Ba6Sr8Ni [R-3] was studied in DFT (r2SCAN), where its magnetic moment per formula unit equals 0.00 μB.
V3B4 [Immm] was studied in DFT (r2SCAN), where its magnetic moment per formula unit equals 0.00 μB.
Sr4Ni6WO16 [Fmm2] was studied in DFT (r2SCAN), where its magnetic moment per formula unit equals 0.00 μB.
LAMOX (La2Mo2O9) [P1, triclinic] was studied in hybrid DFT (HSE06), where its magnetic moment per formula unit equals 0.00 μB.